Calculated properties

Formula, Space group, Method, Result
tetragonal AlHg2CuTe4, No. 82, r2SCAN+rVV10, unit cell volume (16 atoms) 489.3 Å³
orthorhombic CdSrCs2Sb2, No. 26, r2SCAN+rVV10, unit cell volume (12 atoms) 444.5 Å³; volume per atom 37.04 Å³
tetragonal AgPtLu2, No. 123, r2SCAN, unit cell volume (Z = 1) 83.49 Å³
trigonal GeHf3C3Sn, No. 156, PBE, unit cell volume 145.4 Å³; number of formula units Z 1
orthorhombic RbMgAsO4·6H2O, No. 31, r2SCAN+rVV10, unit cell volume 481.5 Å³; number of formula units Z 2; volume per atom 9.630 Å³
Y3AsS2, P-3m1, r2SCAN, cell volume (Z = 1) 133.8 Å³; volume per atom 22.30 Å³
monoclinic ZnS2O7, No. 5, HSE06, conventional cell volume 244.6 Å³; number of formula units Z 2
monoclinic AlBO3, No. 15, r2SCAN, unit cell volume 299.2 Å³; number of atoms in the cell 40